DFT results

According to DFT-HSE06, MgCoMnGeO6 (space group R3) has a total magnetic moment per formula unit of 0.00 μB.
According to DFT-r2SCAN, Ta2MoRh (space group Fm-3m) has a total magnetic moment per formula unit of 0.00 μB.
According to DFT-PBEsol, SmNi2Sb2 (space group I4/mmm) (remark: not the ground state) has a total magnetic moment per formula unit of 5.77 μB.
At the r²SCAN+U level, Co2O3 (dicobalt trioxide) (space group C2/m) shows a total magnetic moment per formula unit of 0.00 μB.
According to TPSS, Nb4Fe5Ge (space group P4/mmm) (remark: another spin order may be lower) has a total magnetic moment per formula unit of 4.50 μB.
At the r²SCAN+rVV10 level, Rb2MoI4Br2 (space group I4/mmm) (remark: another spin order may be lower) shows a total magnetic moment per formula unit of 2.00 μB.
At the DFT-r2SCAN level, LaRh2Ga2 (space group P4/nmm) shows a total magnetic moment per formula unit of 0.00 μB.
According to rev-vdW-DF2, Np4O4I3Br (space group I4mm) (remark: another spin order may be lower) has a total magnetic moment per formula unit of 16.00 μB.